[MACE-MPA-0 (machine-learned potential)] Ti3Zn2In (Cmmm, #65): unit cell volume = 200.5 Å³, number of atoms in the cell = 12
[r²SCAN+rVV10] potassium aluminium tetrafluoride (I-4m2, #119): unit cell volume (Z = 2) = 177.9 Å³
[PBEsol] ordered Sn0.125Si0.875 (Cm, #8): unit cell volume (16 atoms) = 345.8 Å³
[r2SCAN] PdIn4Ga (I4_1/amd, #141): unit cell volume (Z = 4) = 554.6 Å³
[GFN1-xTB (tight binding)] InGa2As3 (Imm2, #44): unit cell volume (Z = 2) = 292.6 Å³
[r2SCAN] Li4B3C5 (Pmm2, #25): unit cell volume = 88.08 Å³, number of atoms in the cell = 12
[PBE] ScPdZnAl (F-43m): unit cell volume (Z = 4) = 261.9 Å³
[EAM (force field)] NiPtCu8 (P4/m, #83): unit cell volume (Z = 1) = 116.1 Å³
[r2SCAN] Ba2PbSnO6 (Fm-3m): unit cell volume (Z = 4) = 597.4 Å³
[GFN1-xTB (tight binding)] silver monochloride (P6_3mc, #186): unit cell volume (Z = 2) = 110.7 Å³
[r2SCAN] Sn2Ta2O7 (C2/m, #12): unit cell volume (Z = 2) = 306.8 Å³
[vdW-DF2] NiMoP2 (P6_3/mmc, #194): unit cell volume = 118.4 Å³, number of formula units Z = 2
[LDA] strontium monosilicide (Cmcm, #63): unit cell volume (Z = 4) = 208.0 Å³
[GFN1-xTB (tight binding)] cubic boron monoarsenide: unit cell volume = 104.5 Å³, number of atoms in the cell = 8
[r²SCAN+rVV10] ScHf2Cl7 (P312): unit cell volume = 477.8 Å³, number of atoms in the cell = 20
[PBEsol] hcp metallic silver: unit cell volume = 33.45 Å³, number of atoms in the cell = 2
[r2SCAN] Sc5Rh2In4 (Pbam, #55): unit cell volume = 450.6 Å³, number of atoms in the cell = 22, volume per atom = 20.48 Å³
[r2SCAN] osmium (P6_3/mmc, #194): unit cell volume (2 atoms) = 28.09 Å³
[r2SCAN] NaZrS2 (P-3m1): unit cell volume (4 atoms) = 80.24 Å³
[r2SCAN] Ta5Co8 (R-3m): unit cell volume (hexagonal axes) = 516.8 Å³, number of atoms in the cell = 39
[r²SCAN+rVV10] TiSn2Se6 (C2/m, #12): unit cell volume (Z = 2) = 454.6 Å³
[r2SCAN] TiVN (Pmn2_1, #31): unit cell volume = 66.96 Å³, number of atoms in the cell = 6
[r²SCAN0] diamond cubic elemental silicon (Fd-3m, #227): unit cell volume (8 atoms) = 159.8 Å³, volume per atom = 19.98 Å³
[r²SCAN+U] Y3VO6 (Cmc21): unit cell volume = 527.6 Å³, number of formula units Z = 4
[r2SCAN] Sr3YO (Pm-3m, #221): unit cell volume (5 atoms) = 161.0 Å³
[PBE] spinel cadmium iron oxide (Fd-3m, #227): unit cell volume (56 atoms) = 676.5 Å³, volume per atom = 12.08 Å³
[EAM (force field)] Pt4Ag (C2/m): unit cell volume = 152.3 Å³, number of formula units Z = 2, volume per atom = 15.23 Å³
[PET-MAD-S 1.6 (machine-learned potential)] Y5InN6 (P2/m): unit cell volume (Z = 1) = 172.6 Å³, volume per atom = 14.39 Å³
[PBEsol] Ti2MoPd (Fm-3m, #225): unit cell volume = 240.4 Å³, number of formula units Z = 4
[PBE] Sr2ZrNbO6 (P4/mmm, #123): unit cell volume = 139.8 Å³, number of formula units Z = 1, volume per atom = 13.98 Å³
[r2SCAN] KBrI2 (P63/mmc): unit cell volume = 465.4 Å³, number of atoms in the cell = 8
[r2SCAN] Er2Pd2Pt4B (P4/mmm, #123): unit cell volume = 144.5 Å³, number of formula units Z = 1